r²SCAN gives monoclinic Ge14Si17P (Pm) an energy above hull (E_hull) of 34 meV per atom, an E_coh of 4.26 eV per atom, a D(EF) of 0.10 per eV per atom, a γ_band of 7.7 mJ/(mol K²) and a volumetric mass density of 3.76 g cm⁻³.
r²SCAN predicts that orthorhombic ScNbFe (Amm2) has an energy above hull (E_hull) of 144 meV per atom, an E_coh of 4.98 eV per atom, a D(EF) of 0.98 per eV per atom, a γ_band of 6.90 mJ/(mol K²) and a volumetric mass density of 6.15 g cm⁻³.
r²SCAN predicts that Ag9ZnGa2 (P4/mmm) has an energy above hull (E_hull) of 36 meV per atom, an E_coh of 2.74 eV per atom, a D(EF) of 0.30 per eV per atom, a γ_band of 8.4 mJ/(mol K²) and a volumetric mass density of 9.70 g cm⁻³.
r²SCAN predicts that orthorhombic K3Ba2F8 (Cmmm) has an energy above hull (E_hull) of 81 meV per atom, an E_coh of 4.27 eV per atom, a D(EF) of 0.58 per eV per atom, a γ_band of 17.8 mJ/(mol K²) and a volumetric mass density of 3.67 g cm⁻³.
r²SCAN gives Pd2Cu2Ag2Au (C2/m) an energy above hull (E_hull) of 70 meV per atom, an E_coh of 3.64 eV per atom, a D(EF) of 0.28 per eV per atom, a γ_band of 4.62 mJ/(mol K²), a volumetric mass density of 11.89 g cm⁻³ and a formation energy E_f calculated with spin–orbit coupling (SOC) of -0.048 eV per atom.
r²SCAN predicts that trigonal TiVGaN (P-3m1) has an energy above hull (E_hull) of 37 meV per atom, an E_coh of 5.34 eV per atom, a D(EF) of 0.45 per eV per atom, a γ_band of 4.24 mJ/(mol K²) and a volumetric mass density of 6.21 g cm⁻³.
r²SCAN predicts that La2ZrCu (Cmmm) has an energy above hull (E_hull) of 84 meV per atom, an E_coh of 4.37 eV per atom, a D(EF) of 0.93 per eV per atom, a γ_band of 8.76 mJ/(mol K²) and a volumetric mass density of 6.52 g cm⁻³.
r2SCAN+rVV10 predicts that tetragonal Y5PtTe4 (I4/mmm) has an energy above hull (E_hull) of 85 meV per atom, an E_coh of 5.27 eV per atom, a D(EF) of 0.45 per eV per atom, a γ_band of 10.6 mJ/(mol K²), a volumetric mass density of 6.82 g cm⁻³ and a formation energy E_f calculated with spin–orbit coupling (SOC) of -1.476 eV per atom.
r²SCAN predicts that tetragonal BaAu2SnGe (P4/nmm) has an energy above hull (E_hull) of 5 meV per atom, an E_coh of 3.79 eV per atom, a D(EF) of 0.39 per eV per atom, a γ_band of 4.65 mJ/(mol K²), a volumetric mass density of 9.83 g cm⁻³ and a formation energy E_f calculated with spin–orbit coupling (SOC) of -0.595 eV per atom.
r²SCAN predicts that tetragonal CaNiZnGe2 (I-4m2) has an energy above hull (E_hull) of 18 meV per atom, an E_coh of 3.65 eV per atom, a D(EF) of 0.40 per eV per atom, a γ_band of 4.70 mJ/(mol K²) and a volumetric mass density of 5.93 g cm⁻³.
r²SCAN predicts that cubic MnNiPdAl (F-43m) has an energy above hull (E_hull) of 62 meV per atom, an E_coh of 4.45 eV per atom, a D(EF) of 0.54 per eV per atom, a γ_band of 5.12 mJ/(mol K²) and a volumetric mass density of 7.69 g cm⁻³.
r²SCAN gives monoclinic La3Y2Ir2 (C2/m) an energy above hull (E_hull) of 57 meV per atom, an E_coh of 5.48 eV per atom, a D(EF) of 0.83 per eV per atom, a γ_band of 13.72 mJ/(mol K²), a volumetric mass density of 7.94 g cm⁻³ and a formation energy E_f calculated with spin–orbit coupling (SOC) of -0.567 eV per atom.
r²SCAN predicts that tetragonal YTa2Ru2 (I4/mmm) has an energy above hull (E_hull) of 79 meV per atom, an E_coh of 6.85 eV per atom, a D(EF) of 0.62 per eV per atom, a γ_band of 7.30 mJ/(mol K²), a volumetric mass density of 10.84 g cm⁻³ and a formation energy E_f calculated with spin–orbit coupling (SOC) of -0.327 eV per atom.
r²SCAN gives tetragonal Zr8Zn (I4/mmm) an energy above hull (E_hull) of 72 meV per atom, an E_coh of 5.22 eV per atom, a D(EF) of 1.07 per eV per atom, a γ_band of 22.77 mJ/(mol K²) and a volumetric mass density of 6.61 g cm⁻³.
r²SCAN gives monoclinic La3Pd4Zn2 (C2/m) an energy above hull (E_hull) of 29 meV per atom, an E_coh of 4.21 eV per atom, a D(EF) of 0.58 per eV per atom, a γ_band of 12.24 mJ/(mol K²) and a volumetric mass density of 8.13 g cm⁻³.
r²SCAN gives tetragonal ScNi9Sn2 (P4/mmm) an energy above hull (E_hull) of 28 meV per atom, an E_coh of 4.58 eV per atom, a D(EF) of 0.61 per eV per atom, a γ_band of 17.2 mJ/(mol K²), a volumetric mass density of 8.98 g cm⁻³ and a formation energy E_f calculated with spin–orbit coupling (SOC) of -0.206 eV per atom.
r²SCAN predicts that hexagonal BaLa2Si6 (P6/mmm) has an energy above hull (E_hull) of 76 meV per atom, an E_coh of 4.76 eV per atom, a D(EF) of 0.58 per eV per atom, a γ_band of 12.33 mJ/(mol K²) and a volumetric mass density of 4.72 g cm⁻³.
r²SCAN predicts that hexagonal Sc6ZnBi2 (P-62m) has an energy above hull (E_hull) of 13 meV per atom, an E_coh of 3.88 eV per atom, a D(EF) of 0.49 per eV per atom, a γ_band of 10.35 mJ/(mol K²), a volumetric mass density of 5.84 g cm⁻³ and a formation energy E_f calculated with spin–orbit coupling (SOC) of -0.506 eV per atom.
r2SCAN+rVV10 predicts that rhombohedral Pu2TeCl2 (R-3m) has an energy above hull (E_hull) of 98 meV per atom, an E_coh of 4.39 eV per atom, a D(EF) of 0.55 per eV per atom, a γ_band of 6.50 mJ/(mol K²), a volumetric mass density of 7.63 g cm⁻³ and a formation energy E_f calculated with spin–orbit coupling (SOC) of -1.772 eV per atom.
r²SCAN gives V2Au3 (P4/nmm) an energy above hull (E_hull) of 33 meV per atom, an E_coh of 4.05 eV per atom, a D(EF) of 0.50 per eV per atom, a γ_band of 5.85 mJ/(mol K²), a volumetric mass density of 14 g cm⁻³ and a formation energy E_f calculated with spin–orbit coupling (SOC) of -0.153 eV per atom.
r²SCAN predicts that orthorhombic Sc4TaN5 (Immm) has an energy above hull (E_hull) of 37 meV per atom, an E_coh of 6.83 eV per atom, a D(EF) of 0.17 per eV per atom, a γ_band of 4.1 mJ/(mol K²), a volumetric mass density of 6.47 g cm⁻³ and a formation energy E_f calculated with spin–orbit coupling (SOC) of -2.025 eV per atom.
r²SCAN gives tetragonal Ti3Rh2 (P4/mmm) an energy above hull (E_hull) of 70 meV per atom, an E_coh of 5.64 eV per atom, a D(EF) of 0.92 per eV per atom, a γ_band of 10.80 mJ/(mol K²) and a volumetric mass density of 7.67 g cm⁻³.
r²SCAN gives orthorhombic BaYCu10 (Pmmm) an energy above hull (E_hull) of 35 meV per atom, an E_coh of 3.83 eV per atom, a D(EF) of 0.46 per eV per atom, a γ_band of 13.0 mJ/(mol K²) and a volumetric mass density of 7.66 g cm⁻³.
r²SCAN gives tetragonal MgRh4In3 (I4/mmm) an energy above hull (E_hull) of 0.0 meV per atom, an E_coh of 4.42 eV per atom, a D(EF) of 0.16 per eV per atom, a γ_band of 3.04 mJ/(mol K²) and a volumetric mass density of 10.12 g cm⁻³.
r²SCAN gives tetragonal FeRh5Zn2 (I4/mmm) an energy above hull (E_hull) of 74 meV per atom, an E_coh of 4.59 eV per atom, a D(EF) of 0.59 per eV per atom, a γ_band of 11.12 mJ/(mol K²) and a volumetric mass density of 10.82 g cm⁻³.
r²SCAN predicts that MnNi12Sb3 (P4/mmm) has an energy above hull (E_hull) of 28 meV per atom, an E_coh of 4.29 eV per atom, a D(EF) of 0.60 per eV per atom, a γ_band of 22.7 mJ/(mol K²), a volumetric mass density of 9.53 g cm⁻³ and a formation energy E_f calculated with spin–orbit coupling (SOC) of -0.115 eV per atom.
r²SCAN predicts that orthorhombic Ba6InSn2 (Immm) has an energy above hull (E_hull) of 94 meV per atom, an E_coh of 2.91 eV per atom, a D(EF) of 0.56 per eV per atom, a γ_band of 11.88 mJ/(mol K²), a volumetric mass density of 4.64 g cm⁻³ and a formation energy E_f calculated with spin–orbit coupling (SOC) of -0.568 eV per atom.
r2SCAN+rVV10 gives trigonal HfPo2 (P-3m1) an energy above hull (E_hull) of 0.0 meV per atom, an E_coh of 4.50 eV per atom, a D(EF) of 0.27 per eV per atom, a γ_band of 1.92 mJ/(mol K²), a volumetric mass density of 9.97 g cm⁻³ and a formation energy E_f calculated with spin–orbit coupling (SOC) of -0.550 eV per atom.
r²SCAN predicts that tetragonal Zr2Ti5Co2Rh (P4/mbm) has an energy above hull (E_hull) of 57 meV per atom, an E_coh of 5.30 eV per atom, a D(EF) of 0.91 per eV per atom, a γ_band of 21.4 mJ/(mol K²) and a volumetric mass density of 6.52 g cm⁻³.
r²SCAN gives trigonal Zr2Rh12P7 (P-3) an energy above hull (E_hull) of 71 meV per atom, an E_coh of 5.71 eV per atom, a D(EF) of 0.65 per eV per atom, a γ_band of 32.1 mJ/(mol K²) and a volumetric mass density of 9.14 g cm⁻³.
r²SCAN gives BaSrZnGa (F-43m) an energy above hull (E_hull) of 78 meV per atom, an E_coh of 2.31 eV per atom, a D(EF) of 0.89 per eV per atom, a γ_band of 8.36 mJ/(mol K²) and a volumetric mass density of 4.73 g cm⁻³.
r2SCAN+rVV10 predicts that cubic Yb2MnSe4 (Fd-3m) has an energy above hull (E_hull) of 76 meV per atom, an E_coh of 4.26 eV per atom, a D(EF) of 0.58 per eV per atom, a γ_band of 9.66 mJ/(mol K²), a volumetric mass density of 6.44 g cm⁻³ and a formation energy E_f calculated with spin–orbit coupling (SOC) of -1.605 eV per atom.